[PBE0] ordered In0.5Sc0.5N (space group P3m1): calculated band gap = 3.18 eV
[HSE] PbPdF6 (space group R-3): calculated band gap = 2.74 eV